Calculated properties

1. ZrMnFe(011) slab [Amm2, No. 38]: r2SCAN meta-GGA specific surface energy 2.1 J/m²